First-principles data

InP/In0.375Ga0.625As on InP(110) was studied in HSE06 + spin-orbit coupling, where its conduction band lineup (In0.375Ga0.625As measured from InP) equals -0.325 eV, its valence band lineup (InP measured from In0.375Ga0.625As) equals -0.485 eV, its computed band gap Eg of InP equals 1.384 eV and its computed band gap Eg of In0.375Ga0.625As equals 0.575 eV.
Within r2SCAN+U, Rb2NaCrO4 in P21 is found to have a site-resolved magnetic moment (Cr) of 0.77 μ_B.
monoclinic SnGaRu2La2 in Cm was studied in r2SCAN, where its elastic stiffness C11 equals 101 GPa, its elastic stiffness C12 equals 57.4 GPa, its elastic stiffness C13 equals 49.0 GPa, its elastic stiffness C22 equals 131 GPa, its elastic stiffness C23 equals 45.6 GPa and its elastic stiffness C33 equals 131 GPa.
monoclinic Y4AsPTe2 in P2/m was studied in r2SCAN+rVV10, where its E_form equals -1.80 eV/atom.
Within r2SCAN+rVV10, orthorhombic Y5Ge2Sb2 in Cmce is found to have a mean net atomic charge of Y from Bader analysis of 1.59 e, a mean net atomic charge of Ge from Bader analysis of -2.09 e and a mean net atomic charge of Sb from Bader analysis of -1.87 e.
alpha-In2Se3 in P63mc was studied in r2SCAN+rVV10, where its energy released on O2 uptake equals 4.11 eV per molecule and its relative mass taken up as O2 in the first step equals 10.3 %.
Within r2SCAN+U, tetragonal ScNiLiF6 in P42nm is found to have an E_above_hull of 9 meV atom⁻¹ and a ρ_calc of 3.63 g/cm^3.
A vacancy on the O sublattice (VO) in tetragonal TaNdNaKO5 in P4/nmm (8j site at (0.02, 0.02, 0.67)) was studied in r2SCAN with HSE06 band edges (remark: further charges may be stable), where its zero-phonon line for hole capture in charge state +1 equals 3.62 eV, its structural relaxation energy after a defect of charge +1 captures a hole equals 1.83 eV, its mean energy of the phonons coupled to hole capture by a centre of charge +1 equals 42 meV, its lower bound on the electron–phonon coupling strength (Huang–Rhys S) for hole capture at defect charge +1 equals 43.2, its classical barrier for nonradiative hole capture in charge state +1 equals 0.44 eV and its peak emission energy Eem for hole capture at charge +1 (if radiative) equals 1.79 eV.
orthorhombic Ga6La4O15 in Ima2 (at a temperature of 300 K) was studied in r2SCAN, where its median MFP of heat-carrying phonons equals 7.5 nm, its median velocity of the phonons responsible for heat conduction equals 2.2 km s⁻¹ and its median lifetime of heat-carrying phonons equals 2.6 ps.
Within r2SCAN + spin-orbit coupling, free holes in triclinic Ti3Y4O12 in P-1 is found to have a Seebeck coefficient α for a doping density of 1e+18/cm³ at 900 K of 765 μV/K, a Seebeck coefficient α for a doping density of 1e+19/cm³ at 900 K of 567 μV/K, a Seebeck coefficient α for a doping density of 1e+20/cm³ at 900 K of 368 μV/K and a Seebeck coefficient α for a doping density of 1e+21/cm³ at 900 K of 170 μV/K.
hexagonal AlZr6P2 in P-62m was studied in r2SCAN, where its occupation n_4d per Zr atom equals 3.1, its band center ε_4d − EF of occupied Zr states equals -1.64 eV, its occupation n_3p per Al atom equals 2.3, its band center ε_3p − EF of occupied Al states equals -1.85 eV, its occupation n_3p per P atom equals 3.8 and its band center ε_3p − EF of occupied P states equals -3.81 eV.
Within r2SCAN+rVV10, K3La3HfSe8 in R-3m is found to have an ab-plane effective electron mass of 0.50 m_e and an electron effective mass along c of 2.4 m_e.
Within PBEsol, tetragonal AlPS4 in I-4 (+1% (001) biaxial strain) is found to have an elastic strain energy of 0.094 meV atom⁻¹ and a mean biaxial stress (tension positive) of 0.206 GPa.
Within HSE06, cubic perovskite TaAgO3 is found to have a computed E_gap of 3.45 eV.
cubic TiSnBa2O6 in Fm-3m was studied in PBEsol, where its computed E_gap equals 2.99 eV.
orthorhombic ZrScAgS4 in Imma (at a temperature of 300 K) was studied in r2SCAN, where its phonon frequency at 50% of cumulative κ_lat (grain size 100 nm) equals 46 cm-1 and its phonon frequency at 90% of cumulative κ_lat (grain size 100 nm) equals 185 cm-1.
C11b TaNi2(001) deposited on orthorhombic LaGaO3(100) was studied in r2SCAN+rVV10 with HSE06 band edges (remark: this method failed a lab check: a barrier's change between two metals on one substrate), where its electron injection barrier equals 1.87 eV and its hole injection barrier equals 3.63 eV.
Within r2SCAN, La2NbO4 in P4/mmm (remark: the magnetic order is undecided) is found to have a maximum local magnetic moment of 0.05 μ_B, a net magnetization of 0.02 T, a magnitude of the spin polarization at the Fermi level of 5 % and an energy of the lowest non-ferromagnetic order relative to the ferromagnetic state of 2 meV per magnetic atom.
orthorhombic SnCa3F2 in Cmcm was studied in optB86b-vdW (remark: doubtful: it includes the strain energy of another functional's geometry), where its E_form equals -2.40 eV/atom.
Within HSE06, tetragonal NiCu5Pt2 in I4/mmm (remark: doubtful: the average over energy may be far from the value at the Fermi level itself, and can even change the other way) is found to have an electronic DOS in a window of about ±0.2 eV centered on the Fermi energy of 0.360 states/eV per atom.
Within r2SCAN, orthorhombic Al2CrMoB2 in Amm2 is found to have an occupation n_4d per Mo atom of 5.4, a band center ε_4d − EF of occupied Mo states of -3.50 eV, an occupation n_3d per Cr atom of 5.3, a band center ε_3d − EF of occupied Cr states of -2.41 eV, an occupation n_3p per Al atom of 2.1 and a band center ε_3p − EF of occupied Al states of -4.70 eV.
Within r2SCAN+rVV10, triclinic ThAg2BaBr8 in P-1 is found to have an occupation n_4d per Ag atom of 9.9, an occupied Ag 4d band center relative to the valence band maximum of -2.31 eV, an occupation n_5p per Ba atom of 6.0, an occupied Ba 5p band center relative to the valence band maximum of -12.36 eV, an occupation n_6d per Th atom of 2.1 and an occupation n_5f per Th atom of 0.6.
Within r2SCAN with HSE06 band edges, a vacancy on the Ta sublattice (VTa) in orthorhombic Ta3La2O8S2 in Pnnm (4e site (0, 0, 0.29)) (remark: Its formation energy is below zero at every Fermi level, so either the crystal takes up this defect in bulk, or a competing phase that would limit it isn't listed) is found to have a number of unpaired electrons per defect of charge +1 of 0.00, a number of unpaired electrons per defect of charge 0 of 1, a number of unpaired electrons per defect of charge -1 of 0.00, a number of unpaired electrons per defect of charge -2 of 1 and a number of unpaired electrons per defect of charge -3 of 0.00.
Na2BiInS4 in P2/m was studied in r2SCAN shifted to the HSE06 gap, where its computed absorption onset energy minus bandgap equals 0.85 eV, its direct absorption onset at α = 10 μm⁻¹ equals 3.18 eV, its direct absorption coefficient at 589 nm equals 0.00 per μm and its ideal PCE at 0.5 μm absorber thickness (direct transitions only) equals 5.1 %.
Na2CuSnSe4 in I-4 was studied in r2SCAN+rVV10, where its ab-plane effective electron mass equals 2.2 m_e and its electron effective mass along c equals 1.6 m_e.
Within r2SCAN, GeSi in Pmma is found to have an electron Fröhlich coupling constant of 0.002, a binding energy of the electron polaron of 0.029 meV, an e⁻ polaron eff. mass of 0.45 m_e, a Fröhlich α (holes) of 0.001, a binding energy E_pol of a hole polaron of 0.017 meV and a hole-polaron mass m_pol of 0.17 m_e.
Within r2SCAN, orthorhombic TaHfSi in Fmmm is found to have a net spin moment of 0.00 μ_B/atom.
trigonal Sc2CH2 in P-3m1 was studied in r2SCAN, where its 400–700 nm absorption cross section per volume of a sphere in water in the small-particle limit equals 16 μm²/μm³ and its 700–1350 nm absorption cross section per volume of a sphere in water in the small-particle limit equals 2.3 μm²/μm³.
Experimentally, HgBr2 (Cmc21) has a band gap of 3.5 eV. rhombohedral HgBr2 in R-3m was studied in HSE06, where its computed minimum direct band gap equals 2.80 eV.
Within r2SCAN, cubic Rh2LaCa in Fm-3m is found to have an occupation n_5d per La atom of 2.3, a band center ε_5d − EF of occupied La states of -2.41 eV, an occupation n_4f per La atom of 0.2, a band center ε_4f − EF of occupied La states of -1.76 eV, an occupation n_4d per Rh atom of 8.6 and a band center ε_4d − EF of occupied Rh states of -2.00 eV.
Within HSE06, monoclinic SmCeLi2Se4 in P2/m (remark: 4f levels left out) is found to have a computed E_gap of 2.33 eV.
monoclinic Fe2Bi5O12 in C2/m was studied in r2SCAN+U, where its me* (2° from [100]) equals 2.4 m_e, its me* along b equals 3.6 m_e and its electron effective mass me* at 2° from the (001) normal equals 32 m_e.